B2 RhY was studied in revPBE, where its cell volume V equals 41.27 Å³, its number of atoms in the cell equals 2 and its volume per atom equals 20.63 Å³.
Within r²SCAN, ordered CaGa1.5Al0.5 (No. 187) is found to have a conventional cell volume of 138.6 Å³, a number of atoms in the cell of 6 and a volume per atom of 23.10 Å³.